Compound, Symmetry, Method, Volume [A^3/atom]
Li6Mn2ON2S, P4mm, DFT (r2SCAN), 10.7
CuAgIn2S2Se2, P1, DFT-LDA, 23.6